First-principles data

PBEsol+DMFT run on TiAl3Ir4Co16 (P-43m) finished: coefficient of the T-linear term in the electronic heat capacity = 396.2 mJ/(mol K²)
PBEsol+DMFT run on BaSr2RuSb2O6 (P3m1), +3% biaxial strain in the (0001) plane, other dimensions held finished: coefficient of the T-linear term in the electronic heat capacity = 8.28 mJ/(mol K²)
PBEsol+DMFT run on TaW4MoAs6 (P3m1, trigonal), +1.6% [0001] uniaxial strain finished: coefficient of the T-linear term in the electronic heat capacity = 29.39 mJ/(mol K²)
PBEsol+DMFT run on PdCu4Ni2 (P-1, triclinic) finished: coefficient of the T-linear term in the electronic heat capacity = 18.053 mJ/(mol K²)
PBEsol+DMFT run on Nb4Mo3Ru (Pmmm, orthorhombic) finished: coefficient of the T-linear term in the electronic heat capacity = 12.872 mJ/(mol K²)
PBEsol+DMFT run on TiBrI2 (Ama2, orthorhombic), +2% [010] uniaxial strain finished: coefficient of the T-linear term in the electronic heat capacity = 53.72 mJ/(mol K²)
PBEsol+DMFT run on Mo2NiAs (P21/m, monoclinic) finished: coefficient of the T-linear term in the electronic heat capacity = 6.564 mJ/(mol K²)
PBEsol+DMFT run on Y2PdZnAl4 (Amm2, orthorhombic) finished: coefficient of the T-linear term in the electronic heat capacity = 6.592 mJ/(mol K²)
PBEsol+DMFT run on Zr3VS8 (R-3m), sheet, 1 layer finished: coefficient of the T-linear term in the electronic heat capacity = 47.64 mJ/(mol K²)
PBEsol+DMFT run on Ni5AgSe (P4/mmm, tetragonal) finished: coefficient of the T-linear term in the electronic heat capacity = 21.035 mJ/(mol K²)
PBEsol+DMFT run on TaCoIr (Pmmm, orthorhombic) finished: coefficient of the T-linear term in the electronic heat capacity = 4.611 mJ/(mol K²)
PBEsol+DMFT run on Y2NiAg (Amm2) finished: coefficient of the T-linear term in the electronic heat capacity = 6.160 mJ/(mol K²)
PBEsol+DMFT run on HfTiN2 (I41/amd, tetragonal) finished: coefficient of the T-linear term in the electronic heat capacity = 4.216 mJ/(mol K²)
PBEsol+DMFT run on VSn2Se4Te2 (C2/m, monoclinic), using the VPt2Se4Te2 cell parameters finished: coefficient of the T-linear term in the electronic heat capacity = 44.469 mJ/(mol K²)
PBEsol+DMFT run on RhCoInAl (F-43m, cubic) finished: coefficient of the T-linear term in the electronic heat capacity = 8.048 mJ/(mol K²)
PBEsol+DMFT run on PtNi6Au (P4/mmm, tetragonal), -1.5% (001) biaxial strain finished: coefficient of the T-linear term in the electronic heat capacity = 97.12 mJ/(mol K²)
PBEsol+DMFT run on ScNiAlN (P4/nmm, tetragonal) finished: coefficient of the T-linear term in the electronic heat capacity = 3.688 mJ/(mol K²)
PBEsol+DMFT run on RuCoNiAl (I-4m2, tetragonal), (100) surface plane, film thickness 3.6 Å finished: coefficient of the T-linear term in the electronic heat capacity = 40.60 mJ/(mol K²)
PBEsol+DMFT run on Mo4Pt (R-3m, rhombohedral) finished: coefficient of the T-linear term in the electronic heat capacity = 9.620 mJ/(mol K²)
PBEsol+DMFT run on W2Mo2Si7Ge (I4mm, tetragonal), at 4.5 gigapascals finished: coefficient of the T-linear term in the electronic heat capacity = 2.29 mJ/(mol K²)
PBEsol+DMFT run on Ti2RuCoSb2 (R3m, rhombohedral) finished: coefficient of the T-linear term in the electronic heat capacity = 15.624 mJ/(mol K²)
PBEsol+DMFT run on Hf2Ti2CN3 (Cmmm) finished: coefficient of the T-linear term in the electronic heat capacity = 7.840 mJ/(mol K²)
PBEsol+DMFT run on Ti2HfMoC4 (C2/m, monoclinic) finished: coefficient of the T-linear term in the electronic heat capacity = 6.760 mJ/(mol K²)
PBEsol+DMFT run on CaRhPtGa2 (P4/nmm, tetragonal) finished: coefficient of the T-linear term in the electronic heat capacity = 4.235 mJ/(mol K²)